Computed values

With r²SCAN with HSE06 band edges, we obtain for an yttrium-on-calcium substitution (Y(Ca)) in cotunnite-type CaH2 (defect formation energy minimized over growth conditions) a charge-state +1 formation energy (EF at the VB maximum) of -2.66 eV and a charge-state 0 formation energy (EF at the VB maximum) of 1.13 eV. With r2SCAN, we obtain for Ho5Au2Bi (I4/mcm) an EFG Vzz (Bi) of -14.3 ×10²¹ V/m², a (Vxx − Vyy)/Vzz at the Bi site of 0.00, a modulus of the bismuth nuclear quadrupole coupling e²Qq/h of 146 MHz and a highest pure quadrupole resonance frequency of bismuth of 24.4 MHz. With r²SCAN+rVV10, we obtain for Cmcm ZrTe5(021) on C2/c SrGa4O7(001) a shortest film–substrate distance of 1.98 angstrom and an interface dipole of 0.153 eV. Calculations on ScH2I (P-3m1) with r2SCAN yield an E_form of -0.82 eV/atom.